Calculated properties

AM05 gives V2Ru3In (space group P4/mmm) a volume of the unit cell of 84.80 Å³, a number of atoms in the cell of 6 and a volume per atom of 14.13 Å³.
r2SCAN+rVV10 predicts that RuZrP2 (space group Cmc2_1, No. 36) has a volume of the unit cell (Z = 4) of 253.6 Å³.
DFT (PBE) gives Mg2Zn3S4Se (space group R3m) a volume of the unit cell (hexagonal axes) of 658.3 Å³, a number of atoms in the cell of 30 and a volume per atom of 21.94 Å³.
SevenNet-0 (machine-learned potential) predicts that La3NOS2 (space group C2/m) has a volume of the unit cell (28 atoms) of 643.0 Å³.
DFT (PBEsol) gives AlMgLaS4 (space group Ama2, No. 40) a volume of the unit cell (Z = 4) of 619.4 Å³ and a volume per atom of 22.12 Å³.
SevenNet-l3i5+D3(BJ) (machine-learned potential) gives PbRhNb (space group F-43m, No. 216) a volume of the unit cell of 242.6 Å³ and a number of formula units Z of 4.
MACE-MPA-0 (machine-learned potential) predicts that Cu2MgSiS2Se2 (space group Fmm2, No. 42) has a volume of the unit cell of 663.4 Å³ and a number of atoms in the cell of 32.
r2SCAN meta-GGA predicts that LiSH (space group Pmc2_1, No. 26) has a volume of the unit cell (12 atoms) of 188.5 Å³.
r2SCAN+U gives VBaO3 (space group Cm, No. 8) a volume of the unit cell of 400.5 Å³, a number of atoms in the cell of 30 and a volume per atom of 13.35 Å³.
DFT (PBEsol) predicts that TiSi3O8 (space group P2/m, No. 10) has a volume of the unit cell (Z = 1) of 101.7 Å³.
HSE06 hybrid DFT gives Cs2NaZnF6 (space group Fm-3m) a volume of the unit cell of 681.5 Å³ and a number of atoms in the cell of 40.
rev-vdW-DF2 predicts that Sc2S2BrCl (space group Pmm2, No. 25) has a volume of the unit cell (6 atoms) of 144.5 Å³.
rigid-ion Morse (force field) gives TiZrMg2O6 (space group P4/mmm, No. 123) a volume of the unit cell of 126.7 Å³ and a number of atoms in the cell of 10.
DFT (PBEsol) gives ordered Ga0.75Al0.25Sb (space group P-43m, No. 215) a volume of the unit cell (8 atoms) of 230.0 Å³.
DFT (PBEsol) gives Ti4Pd3Au (space group Pm) a volume of the unit cell of 123.9 Å³, a number of atoms in the cell of 8 and a volume per atom of 15.49 Å³.
DFT (PBEsol) gives SnHfPb2O6 (space group P4mm, No. 99) a volume of the unit cell (Z = 1) of 138.8 Å³.